Computed values

perovskite YTiO3 (Pnma, orthorhombic) by r2SCAN+U => phonon mean free path at 50% cumulative lattice thermal conductivity at room temperature (BTE, r2SCAN+U) 30.4 nm, four-phonon contribution to the total scattering rate of heat-carrying phonons at room temperature (BTE, r2SCAN+U) 5.7 %, κ_lat/α_linear (300 K, r2SCAN+U) 0.60 MW/m
As2OS2 (P1, triclinic) by r2SCAN+rVV10 => elastic tensor component C24 3.9 GPa, elastic tensor component C25 -1.2 GPa, elastic tensor component C26 -1.5 GPa, elastic tensor component C34 12.7 GPa, elastic tensor component C35 -7.8 GPa, elastic tensor component C36 -2.7 GPa
scandium magnesium silicide (ScMg2Si2) (P2_1/m, monoclinic) by r2SCAN => density 2.51 g/cc, formation energy with respect to competing phases 82 meV atom⁻¹, cohesive energy 3.74 eV atom⁻¹, density of states at the Fermi level 0.24 per eV per atom
barium palladium nickel antimonide (Ba2PdNiSb2) (P-6m2, hexagonal) by GAM => density of states within about 0.2 eV of the Fermi energy 0.857 states/eV per atom, spin polarisation near the Fermi level -29.12 %, largest atomic spin magnetic moment 0.314 μB
CaSiO3-walstromite, Cu on the Ca site (site 3 of 3), substitution level 1/6 by DSH => calculated energy gap between occupied and unoccupied states 8.451 eV, net magnetic moment of the simulation cell (spin only) 1 μB, largest atomic spin magnetic moment 0.890 μB
BN (F-43m), O on N's site next to S on N's site by HSE06 => metastable (2+/+) charge transition level above the VBM 4.34 eV, metastable (2+/+) charge transition level below the CBM 1.45 eV, metastable (+/0) charge transition level above the VBM 4.31 eV, metastable donor ionization energy (+/0) 1.48 eV
MnGa2S4 (I-4), -3% biaxial strain in the (001) plane by PBEsol => softest optical mode frequency at q = 0 (negative if unstable) 96.44 cm^-1
Y-Fe-Pt compound YFePt6 (P4/mmm, tetragonal) by r2SCAN => logarithmic derivative of the magnetic moment with respect to volume 0.51, B 211 GPa
Ru2SnSi (P4/mmm) by r2SCAN => interband ε2 averaged over 800–2500 nm 19
Ti-Nb-Mo-Zn compound TiNbMoZn (P4mm, tetragonal) by r2SCAN => electric field gradient Vzz at Ti 0.78 ×10²¹ V/m², (Vxx − Vyy)/Vzz at the Ti site 0.00, magnitude of the Ti quadrupole coupling constant 4.66 MHz, highest-frequency Ti NQR line 0.999 MHz, electric field gradient Vzz at Nb 4.41 ×10²¹ V/m², (Vxx − Vyy)/Vzz at the Nb site 0.00
silver gold bromide (Ag4AuBr5) (R3m, rhombohedral) by r2SCAN+rVV10 => volume per atom 29 A^3/atom
Ti(SO4)2 (R3) by r2SCAN => largest longitudinal piezoelectric stress constant 0.23 C/m2, maximum longitudinal piezoelectric coefficient d33* 5.1 pC/N, maximum shear piezoelectric coefficient d 9.9 pC/N, absolute hydrostatic piezoelectric constant dh 0.5 pC/N, largest longitudinal piezoelectric voltage constant 37.1 mV m/N, (k_t²)_max 0.5 %
lanthanum aluminum antimonide (La5Al2Sb) (I4/mcm, tetragonal) by r2SCAN => saturation magnetic polarisation Js 0.044 T, degree of spin polarisation at the Fermi energy 42 %
Ni5Pb (R32) by PBEsol+DMFT => largest long-lived d-shell local moment in the paramagnetic state 0.223 μB, highest instantaneous on-site magnetic moment of the d electrons 1.008 μB, m*/m_band 1.966
strontium calcium fluoride (SrCa3F8) (Pm-3m, cubic), temp. 300 K by r2SCAN => heat-carrier mean free path (median) 15 nm, median heat-carrier speed 3.1 km/s, median relaxation time τ of the heat carriers 4.3 ps
Ca-Pt-Cd compound Ca2Pt2Cd (Immm, orthorhombic) by PBEsol => softest optical mode frequency at q = 0 (negative if unstable) 72.18 cm^-1, total EPC strength λ 0.237, electron MFP at room temperature 14.60 nm